Simulation summary

formula	symmetry	case	functional	e-ph resistivity at room temperature (I ∥ ab) [uOhm cm]	phonon-induced electrical resistivity in the c direction at room temperature [uOhm cm]	electron-phonon coupling strength λ	conduction-electron mean free path at room temperature [nm]	measured
gamma-molybdenum monocarbide	P-6m2, no. 187	under an applied pressure of 20 GPa	PBEsol	5.939	6.842	0.165	27.19	MoC (hexagonal) at ambient pressure: resistivity 50 μΩ cm; MoC (phase not stated) at ambient pressure: electron–phonon coupling constant 0.67